First-principles data

| formula | symmetry | method | result |
|---|---|---|---|
| CaCuSb | P63/mmc | MS0 | conventional cell volume (6 atoms) 140.0 Å³ |
| Sr2FeRhO4 | I4/mmm | DFT-r2SCAN | unit cell volume 216.8 Å³; number of atoms in the cell 16; volume per atom 13.55 Å³ |